K2SrBe2Cl8 (space group R-3m) was studied in r2SCAN, where its effective mass of electrons equals 0.56 mₑ. Within r2SCAN+rVV10, C$_{11}$H$_{13}$BrN$_{2}$O$_{2}$ (space group P2$_{1}$) is found to have a b-axis hole effective mass of 2.6 mₑ.